Calculated properties

| compound | symmetry | functional | result |
|---|---|---|---|
| Ba2SnO4 | Ama2 | hybrid DFT (HSE06) | volume of the conventional unit cell (28 atoms) 544.4 Å³ |
| C2GaMgSc | P-4m2, No. 115 | PET-OMat-S (machine-learned potential) | unit cell volume (Z = 1) 74.00 Å³ |
| CsMgSbBr6 | P312 | HISS | cell volume 357.1 Å³; number of formula units Z 1 |
| rhombohedral I3Sb | - | PBE+D3(BJ) | unit cell volume (hexagonal axes) 968.6 Å³; number of atoms in the cell 24; volume per atom 40.36 Å³ |
| BaCu2Se2 | P-3m1, No. 164 | PET-MAD-S 1.6 (machine-learned potential) | unit cell volume 113.6 Å³; number of atoms in the cell 5 |
| Mg4MoN8W3 | Imm2, No. 44 | DFT (r2SCAN) | unit cell volume 310.2 Å³; number of atoms in the cell 32 |
| Cs2F6GaRb | C2/m, No. 12 | DFT (r2SCAN) | unit-cell volume 383.6 Å³; number of formula units Z 2; volume per atom 19.18 Å³ |
| TiCu3Si3 | Amm2 | DFT (r2SCAN) | conventional cell volume 355.6 Å³; number of atoms in the cell 28 |
| Li2AgScBi2 | Cm | PET-MAD-S 1.6 (machine-learned potential) | unit cell volume 261.8 Å³; number of atoms in the cell 12 |
| AgAuBa2O4 | C2/m, No. 12 | MACE-MPA-0 (machine-learned potential) | cell volume (16 atoms) 299.0 Å³; volume per atom 18.69 Å³ |
| AlAs3Ga3P | R3m, No. 160 | GFN1-xTB (tight binding) | unit cell volume (hexagonal axes) 552.4 Å³; number of atoms in the cell 24; volume per atom 23.02 Å³ |
| L12 PtPd3 | Pm-3m | EAM (force field) | volume of the conventional unit cell 58.51 Å³; number of atoms in the cell 4; volume per atom 14.63 Å³ |